First-principles data

Within r2SCAN with HSE06 band edges, interstitial H in monoclinic AlNbO4 (C2/m) (in the growth that favours it most) is found to have a formation energy in the +1 charge state with the Fermi level at the valence band maximum of -2.41 eV, a formation energy in the 0 charge state with the Fermi level at the valence band maximum of 1.50 eV and a formation energy in the -1 charge state with the Fermi level at the valence band maximum of 6.08 eV.
A B_Si center in Ba2Si (Pnma, no. 62) (in the growth environment that most promotes this defect) was studied in r2SCAN with HSE06 band edges (remark: further charges may be stable), where its formation energy in the +3 charge state with the Fermi level at the valence band maximum equals 1.52 eV and its formation energy in the +2 charge state with the Fermi level at the valence band maximum equals 1.48 eV.
Ba vacancy in Ba2Bi2O7 (Imma) (site 4c at 0.25 0.25 0.25, in equilibrium with the phases into which the crystal would decompose) was studied in r2SCAN with HSE06 band edges, where its formation energy in the +2 charge state with the Fermi level at the valence band maximum equals 0.11 eV, its formation energy in the +1 charge state with the Fermi level at the valence band maximum equals 1.27 eV and its formation energy in the -2 charge state with the Fermi level at the valence band maximum equals 5.25 eV.
A Sr_In center in Sr3In2P4 (Pnnm, no. 58) (in the growth environment that most promotes this defect) was studied in r2SCAN+rVV10 with HSE06 band edges, where its formation energy in the 0 charge state with the Fermi level at the valence band maximum equals 2.01 eV and its formation energy in the -1 charge state with the Fermi level at the valence band maximum equals 2.03 eV.